AcTlSe2 [#166] by DFT (PBEsol) => computed smallest direct gap 1.640 eV
Y2SiI2 [#164] by r2SCAN+rVV10 => volume 32 Å³ per atom
Tl3BO3 [#176] by r2SCAN meta-GGA => electrons per atom (filled shells, O 2p) 4.9, band centre from the valence band top (filled shells, O 2p) -3.57 eV
half-Heusler TiCoAs by PET-OMat-S+D3(BJ) (machine-learned potential) => lowest optical phonon at the zone centre (negative if imaginary) 261.7 cm⁻¹, mean lattice thermal conductivity at 300 K 31.80 W/(m K), mean lattice thermal conductivity at 300 K with a single isotope of each element 32.49 W/(m K)
Zr5Ge3P [#193] by r2SCAN meta-GGA => nearest neighbours (Zr–P) 2.58 Å, nearest neighbours (Zr–Ge) 2.81 Å, nearest neighbours (Zr–Zr) 2.89 Å
YScZn17 [R3m] by r2SCAN meta-GGA => states at the Fermi level per eV per atom of its element (Y 4d) 0.66, states at the Fermi level per eV per atom of its element (Sc 3d) 0.82, states at the Fermi level per eV per atom of its element (Zn 3d) 0.005
Nb2O5 [#12], uniaxial ε_[100] = +1.6%, ε_⊥ = 0 by DD-r2SCANH => computed smallest direct gap 5.186 eV; vs observed: unstrained Nb2O5 (orthorhombic, Pbam): band gap 3.5 eV
SrIrF6 [#2] by r2SCAN meta-GGA => shear modulus 27.2 GPa, Young's modulus 69.6 GPa, Poisson ratio 0.28, density 6.34 g/cm³, hydrostatic bulk modulus 51.4 GPa, universal anisotropy index 0.50
CsNaTcF6 [#163] by r2SCAN meta-GGA => distance to the next valence band of its spin 0.00 eV, distance to the valence top of the other spin 2.74 eV
NbO2F [#46], n-type carriers by r2SCAN + spin-orbit coupling => Seebeck coefficient at 900 K (doping 1e+18 per cm³) -701 μV/K, Seebeck coefficient at 900 K (doping 1e+19 per cm³) -502 μV/K, Seebeck coefficient at 900 K (doping 1e+20 per cm³) -304 μV/K, Seebeck coefficient at 900 K (doping 1e+21 per cm³) -117 μV/K
WRu3Ge4 [#146] by r2SCAN+D3(BJ) => formation energy -0.2 eV per atom
Y3PdAg2 [P-3m1] by PET-OMAD-S (machine-learned potential) => lowest optical phonon at the zone centre (negative if imaginary) 59.50 cm⁻¹
P4/mmm BaNb7O9(001) on I41/amd NbBO4(110) by r2SCAN+rVV10 => shortest distance across 2.03 Å, interface dipole -2.55 eV
HfFe6Ge6 [#71] by r2SCAN meta-GGA => states at the Fermi level per eV per atom of its element (Hf 5d) 0.73, states at the Fermi level per eV per atom of its element (Fe 3d) 0.48, states at the Fermi level per eV per atom of its element (Ge 4s) 0.031, states at the Fermi level per eV per atom of its element (Ge 4p) 0.16
Ba8ZnN2 [#12] by r2SCAN+rVV10 => states at the Fermi level 0.34 per eV per atom
MnCuSi2P4 [I-4] by r2SCAN meta-GGA => largest atomic moment 3.76 μB, magnetisation 0.31 T, size of the spin polarisation at Fermi level 100 %, lead of parallel spins over the best other order 36 meV per magnetic atom